DFT results

## MgAlCrO4 (Imma)
r2SCAN+U results
stiffness matrix element C44: 127 GPa
stiffness matrix element C55: 132 GPa
stiffness matrix element C66: 57.3 GPa

## InNbF6 (R-3m)
r²SCAN results
stiffness matrix element C11: 37.6 GPa
stiffness matrix element C12: 20.3 GPa
stiffness matrix element C13: 10.2 GPa
stiffness matrix element C33: 26.3 GPa
stiffness matrix element C44: 3.2 GPa
stiffness matrix element C14: -0.3 GPa

## C9H11CdClN6O (P-1)
r2SCAN+rVV10 results
stiffness matrix element C45: -0.8 GPa
stiffness matrix element C46: -0.2 GPa
stiffness matrix element C56: 5.5 GPa

## NiPt2O2(AsO4) (C2/c)
r2SCAN+U results
stiffness matrix element C46: -12.2 GPa

## BaAg2VSe3S (P1)
r2SCAN+rVV10 results
stiffness matrix element C11: 59.8 GPa
stiffness matrix element C12: 35.5 GPa
stiffness matrix element C13: 29.2 GPa
stiffness matrix element C22: 53.7 GPa
stiffness matrix element C23: 32.1 GPa
stiffness matrix element C33: 74.8 GPa

## C16H22N2 (P-1)
r2SCAN+rVV10 results
stiffness matrix element C11: 23.2 GPa
stiffness matrix element C12: 14.7 GPa
stiffness matrix element C13: 8.1 GPa
stiffness matrix element C22: 24.4 GPa
stiffness matrix element C23: 4.5 GPa
stiffness matrix element C33: 20.5 GPa

## C28H22Ag2Cl2O8 (P-1)
r2SCAN+rVV10 results
stiffness matrix element C44: 6.0 GPa
stiffness matrix element C55: 5.9 GPa
stiffness matrix element C66: 8.5 GPa
stiffness matrix element C14: -0.8 GPa
stiffness matrix element C15: 1.5 GPa
stiffness matrix element C16: -2.3 GPa

## K2Cu3(SeO3)4 (P-1)
r²SCAN results
stiffness matrix element C11: 123 GPa
stiffness matrix element C12: 18.8 GPa
stiffness matrix element C13: 17.5 GPa
stiffness matrix element C22: 35.1 GPa
stiffness matrix element C23: 6.1 GPa
stiffness matrix element C33: 55.4 GPa

## ZnBeSe2 (Cm)
r²SCAN results
stiffness matrix element C44: 37.9 GPa
stiffness matrix element C55: 45.7 GPa
stiffness matrix element C66: 34.1 GPa
stiffness matrix element C15: 13.3 GPa
stiffness matrix element C25: -5.2 GPa
stiffness matrix element C35: -3.7 GPa

## ZnNi4O5 (C2/m)
r2SCAN+U results
stiffness matrix element C44: 95.2 GPa
stiffness matrix element C55: 102 GPa
stiffness matrix element C66: 108 GPa
stiffness matrix element C15: -3.0 GPa
stiffness matrix element C25: -7.6 GPa
stiffness matrix element C35: 13.1 GPa

## Li2AuBi (F-43m)
r²SCAN results
stiffness matrix element C11: 58.3 GPa
stiffness matrix element C12: 50.8 GPa
stiffness matrix element C44: 31.6 GPa

## ErNiSn (Pnma)
r²SCAN results
stiffness matrix element C44: 49.9 GPa
stiffness matrix element C55: 53.9 GPa
stiffness matrix element C66: 52.2 GPa

## Ba2Sr2Pt (C2/m)
r2SCAN+rVV10 results
stiffness matrix element C46: -1.7 GPa

## MgGa2SiN4 (I-42m)
r²SCAN results
stiffness matrix element C11: 300 GPa
stiffness matrix element C12: 133 GPa
stiffness matrix element C13: 158 GPa
stiffness matrix element C33: 250 GPa
stiffness matrix element C44: 169 GPa
stiffness matrix element C66: 146 GPa

## triclinic NdBO3
r²SCAN results
stiffness matrix element C44: 34.8 GPa
stiffness matrix element C55: 57.9 GPa
stiffness matrix element C66: 36.2 GPa
stiffness matrix element C14: -2.6 GPa
stiffness matrix element C15: -43.0 GPa
stiffness matrix element C16: -46.2 GPa

## Y6Bi3Sb2Te (C2/m)
r2SCAN+rVV10 results
stiffness matrix element C46: -9.2 GPa